First-principles data

formula  space group  case  method  remark  result
fluorite-type CoSi$_{2}$  Fm$\bar{3}$m, cubic  [110]–[001] shear strain: +4.5%  PET-OMat-S (machine-learned potential)  -  total energy per atom referenced to zero strain 7.082 meV per atom; tangential stress 3.684 GPa
monoclinic Cu$_{3}$Ni$_{4}$Co  P2/m, monoclinic  biaxially strained by +1% in the (001) plane  PET-OMat-S (machine-learned potential)  -  total energy per atom referenced to zero strain 2.436 meV per atom; average of the two in-plane principal stresses (tension taken as positive) 3.404 GPa
wurtzite GaAs  P63mc  -0.5% biaxial strain in the (11-20) plane  GFN1-xTB (tight binding)  -  total energy per atom referenced to zero strain 0.418 meV per atom; average of the two in-plane principal stresses (tension taken as positive) -0.566 GPa
monoclinic In$_{2}$Cu$_{2}$MgS$_{5}$  Cm, monoclinic  +4.5% equibiaxial strain in (010), other strain components zero  PET-OMAD-S+D3(BJ) (machine-learned potential)  -  total energy per atom referenced to zero strain 38.91 meV per atom; average of the two in-plane principal stresses (tension taken as positive) 6.133 GPa
Ta2PtPd  Cmmm  +1.5% biaxial strain in the (001) plane, other dimensions held  r²SCAN  doubtful  total energy per atom referenced to zero strain 12.77 meV per atom
orthorhombic CaO$_{3}$  Aea2, orthorhombic  biaxially strained by +1.5% in the (001) plane  LDA  -  total energy per atom referenced to zero strain 2.207 meV per atom; average of the two in-plane principal stresses (tension taken as positive) 2.383 GPa
monoclinic Pb$_{3}$S$_{2}$Se  C2/c, monoclinic  biaxially strained by -0.8% in the (001) plane  r²SCAN  -  total energy per atom referenced to zero strain 0.892 meV per atom; average of the two in-plane principal stresses (tension taken as positive) -0.653 GPa
orthorhombic ordered AlAs$_{0.6}$Sb$_{0.4}$  Imm2, orthorhombic  biaxially strained by +1% in the (001) plane  r²SCAN  -  total energy per atom referenced to zero strain 1.629 meV per atom; average of the two in-plane principal stresses (tension taken as positive) 1.020 GPa
K2Li2SeTe  P4mm  +2.4% uniaxial strain along [110]  r²SCAN  -  total energy per atom referenced to zero strain 1.947 meV per atom; σ$_{uniaxial}$ (tensile > 0) 0.934 GPa
tetragonal Cd$_{4}$SnSe$_{5}$  I$\bar{4}$, tetragonal  biaxially strained by +2% in the (001) plane  r²SCAN  -  total energy per atom referenced to zero strain 2.269 meV per atom; average of the two in-plane principal stresses (tension taken as positive) 0.582 GPa
trigonal PtSnTi$_{2}$S$_{8}$  P3m1, trigonal  biaxially strained by -1.6% in the (0001) plane  rev-vdW-DF2  -  total energy per atom referenced to zero strain 5.614 meV per atom; average of the two in-plane principal stresses (tension taken as positive) -2.825 GPa
cubic ordered ZrRhSb$_{0.25}$As$_{0.75}$  P$\bar{4}$3m, cubic  ε_[001] = -0.75%, uniaxial  PET-OMAD-S (machine-learned potential)  -  total energy per atom referenced to zero strain 0.404 meV per atom; σ$_{uniaxial}$ (tensile > 0) -0.934 GPa